Task: estimate the PBE result for Si2COS (Cc, no. 9).
Answer: cell volume V (20 atoms) 323.1 Å³

Q: What does PET-OMat-S (machine-learned potential) give for ZrWN2 (P-6, no. 174)?
A: The cell volume V (Z = 3) is 142.7 Å³ and the volume per atom is 11.89 Å³.